Calculated properties

At the r²SCAN+rVV10 with HSE06 band edges level, Pnma CaZrO3(010) on Pbca PdS2(001) shows a valence band offset (CaZrO₃ relative to PdS₂) of -1.58 eV and a conduction band offset (CaZrO₃ relative to PdS₂) of 3.15 eV.
According to r²SCAN+rVV10 with HSE06 band edges, ZnTe(110) [F4̄3m] on LaAlO₃(110) [Pm3̄m] has a valence band offset (ZnTe relative to LaAlO₃) of 2.54 eV and a conduction band offset (ZnTe relative to LaAlO₃) of -0.29 eV.
At the r²SCAN+rVV10 level, SiGe(110) [F4̄3m] on BeTe(110) [F4̄3m] (remark: not checked against measurements) shows a valence band offset (SiGe relative to BeTe) of 0.67 eV and a conduction band offset (SiGe relative to BeTe) of -0.68 eV.
According to r²SCAN+rVV10 with HSE06 band edges, BaF₂(111) [Fm3̄m] on MgO(100) [Fm3̄m], lattice match 2 has a valence band offset (BaF₂ relative to MgO) of -3.52 eV and a conduction band offset (BaF₂ relative to MgO) of -1.37 eV.
At the r²SCAN+rVV10 with HSE06 band edges level, AlInAs₂(100) [P4̄m2] [zincblende (110)] on CuI(112̄0) [P6₃mc] shows a valence band offset (AlInAs₂ relative to CuI) of 0.35 eV and a conduction band offset (AlInAs₂ relative to CuI) of -0.85 eV.
At the r²SCAN+rVV10 with HSE06 band edges level, AgInTe₂(110) [I4̄2d] on Ho₂O₂Se(011̄1) [P3̄m1] (remark: 4f levels left out) shows a valence band offset (AgInTe₂ relative to Ho₂O₂Se) of 0.89 eV and a conduction band offset (AgInTe₂ relative to Ho₂O₂Se) of -1.28 eV.
At the r²SCAN+rVV10 with HSE06 band edges level, CoAsS(120) [Pca2₁] on CuInSe₂(101) [I4̄2d] shows a valence band offset (CoAsS relative to CuInSe₂) of -0.195 eV and a conduction band offset (CoAsS relative to CuInSe₂) of 0.848 eV.
At the r²SCAN+rVV10 with HSE06 band edges level, Fm-3m Xe(110) on Pna21 ZnCl2(010) shows a valence band offset (Xe relative to ZnCl₂) of 0.988 eV and a conduction band offset (Xe relative to ZnCl₂) of 2.39 eV.
At the r²SCAN+rVV10 with HSE06 band edges level, Fm-3m SrCl2(110) on Fd-3m ZnAl2S4(110) shows a valence band offset (SrCl₂ relative to ZnAl₂S₄) of -1.39 eV and a conduction band offset (SrCl₂ relative to ZnAl₂S₄) of 1.85 eV.
According to r²SCAN+rVV10 with HSE06 band edges, Pbcn Rh2O3(100) on P21/c TaON(100) has a valence band offset (Rh₂O₃ relative to TaON) of -0.345 eV and a conduction band offset (Rh₂O₃ relative to TaON) of -0.860 eV.
At the r²SCAN+rVV10 with HSE06 band edges level, CuBSe₂(101) [I4̄2d] on La₂O₃(110) [Ia3̄] shows a valence band offset (CuBSe₂ relative to La₂O₃) of 1.28 eV and a conduction band offset (CuBSe₂ relative to La₂O₃) of -1.28 eV.
At the r²SCAN+rVV10 with HSE06 band edges level, Ba₄Ta₂O₉(0001) [P6₃/m] on CuInSe₂(103) [I4̄2d] shows a valence band offset (Ba₄Ta₂O₉ relative to CuInSe₂) of -1.64 eV and a conduction band offset (Ba₄Ta₂O₉ relative to CuInSe₂) of 3.22 eV.
According to r²SCAN+rVV10 with HSE06 band edges, MoSe₂(0001) [P6₃/mmc] on RbYS₂(101̄4) [R3̄m] has a valence band offset (MoSe₂ relative to RbYS₂) of 0.111 eV and a conduction band offset (MoSe₂ relative to RbYS₂) of -1.71 eV.
According to r²SCAN+rVV10 with HSE06 band edges, MgS(100) [Fm3̄m] on CuAlTe₂(110) [I4̄2d] has a valence band offset (MgS relative to CuAlTe₂) of -2.24 eV and a conduction band offset (MgS relative to CuAlTe₂) of -0.518 eV.
At the r²SCAN+rVV10 with HSE06 band edges level, Ga₇Te₁₀(011̄2) [R32] on CsAuCl₃(112) [I4/mmm] shows a valence band offset (Ga₇Te₁₀ relative to CsAuCl₃) of -0.00277 eV and a conduction band offset (Ga₇Te₁₀ relative to CsAuCl₃) of 0.645 eV.
At the r²SCAN+rVV10 with HSE06 band edges level, P-3m1 BaMg2As2(0001) on Cmcm La3TaO7(110) shows a valence band offset (BaMg₂As₂ relative to La₃TaO₇) of 2.82 eV and a conduction band offset (BaMg₂As₂ relative to La₃TaO₇) of -0.54 eV.
According to r²SCAN+rVV10 with HSE06 band edges, MgAl₂O₄(111) [Fd3̄m] on MgB₉N(0001) [R3̄m] has a valence band offset (MgAl₂O₄ relative to MgB₉N) of -3.38 eV and a conduction band offset (MgAl₂O₄ relative to MgB₉N) of 1.53 eV.
According to HSE06, I-42d ZnGeAs2(100) on I-42d ZnSiAs2(100), fit 3 (remark: not checked against measurements) has a valence band offset (ZnGeAs₂ relative to ZnSiAs₂) of 0.23 eV and a conduction band offset (ZnGeAs₂ relative to ZnSiAs₂) of -0.42 eV.
At the r²SCAN+rVV10 with HSE06 band edges level, Pnma Ca2Si(011) on Pm-3m LaAlO3(110) shows a valence band offset (Ca₂Si relative to LaAlO₃) of 4.52 eV and a conduction band offset (Ca₂Si relative to LaAlO₃) of 0.331 eV.
According to r²SCAN+rVV10 with HSE06 band edges, ZnSe(110) [F4̄3m] on InS(010) [Pnnm] has a valence band offset (ZnSe relative to InS) of -0.189 eV and a conduction band offset (ZnSe relative to InS) of 0.265 eV.
According to r²SCAN+rVV10 with HSE06 band edges, Ca₄P₂O(101) [I4/mmm] on Ag₃AsS₃(112̄0) [R3c] has a valence band offset (Ca₄P₂O relative to Ag₃AsS₃) of 0.15 eV and a conduction band offset (Ca₄P₂O relative to Ag₃AsS₃) of 0.41 eV.
At the r²SCAN+rVV10 with HSE06 band edges level, BaS(100) [Fm3̄m] on LiF(100) [Fm3̄m] shows a valence band offset (BaS relative to LiF) of 4.70 eV and a conduction band offset (BaS relative to LiF) of -4.08 eV.
At the r²SCAN+rVV10 with dielectric-dependent hybrid r²SCAN band edges level, ZnSiAs₂(101) [I4̄2d] on AgAlS₂(101) [I4̄2d] (remark: this method missed its lab check) shows a valence band offset (ZnSiAs₂ relative to AgAlS₂) of 1.25 eV and a conduction band offset (ZnSiAs₂ relative to AgAlS₂) of -0.78 eV.
At the r²SCAN+rVV10 with HSE06 band edges level, F-43m BeSe(110) on P63mc AlN(11-20) shows a valence band offset (BeSe relative to AlN) of 1.86 eV and a conduction band offset (BeSe relative to AlN) of -0.449 eV.
According to r²SCAN+rVV10 with HSE06 band edges, SrMoO₄(101) [I4₁/a] on BeO(101̄0) [P6₃mc] has a valence band offset (SrMoO₄ relative to BeO) of 0.35 eV and a conduction band offset (SrMoO₄ relative to BeO) of -4.06 eV.
At the r²SCAN+rVV10 with HSE06 band edges level, Cc Cu2SiSe3(010) on P-3m1 BaMg2As2(0001) shows a valence band offset (Cu₂SiSe₃ relative to BaMg₂As₂) of -0.02 eV and a conduction band offset (Cu₂SiSe₃ relative to BaMg₂As₂) of -0.18 eV.
At the r²SCAN+rVV10 with HSE06 band edges level, BaCu₂Se₂(101) [Pnma] on CaIn₂P₂(0001) [P6₃/mmc], lattice match 2 shows a valence band offset (BaCu₂Se₂ relative to CaIn₂P₂) of -0.722 eV and a conduction band offset (BaCu₂Se₂ relative to CaIn₂P₂) of -0.174 eV.
According to r²SCAN+rVV10 with HSE06 band edges, Immm LiC(101) on R3m BaTiO3(11-20) has a valence band offset (LiC relative to BaTiO₃) of 0.0254 eV and a conduction band offset (LiC relative to BaTiO₃) of 1.00 eV.
At the r²SCAN+rVV10 with HSE06 band edges level, CdO(100) [Fm3̄m] on TiO₂(100) [P4₂/mnm] shows a valence band offset (CdO relative to TiO₂) of 1.00 eV and a conduction band offset (CdO relative to TiO₂) of -1.49 eV.
According to r²SCAN+rVV10 with HSE06 band edges, BaTiO₃(100) [P4mm] on Zn₃P₂(001) [P4₂/nmc] has a valence band offset (BaTiO₃ relative to Zn₃P₂) of -2.91 eV and a conduction band offset (BaTiO₃ relative to Zn₃P₂) of -0.79 eV.
At the r²SCAN+rVV10 with HSE06 band edges level, P42/mnm MgF2(110) on Pnma Ca3SiO(001) shows a valence band offset (MgF₂ relative to Ca₃SiO) of -8.18 eV and a conduction band offset (MgF₂ relative to Ca₃SiO) of 0.898 eV.
At the r²SCAN+rVV10 with HSE06 band edges level, 4H SiC(112̄0) on BN(100) [F4̄3m] shows a valence band offset (SiC relative to BN) of 0.21 eV and a conduction band offset (SiC relative to BN) of -2.44 eV.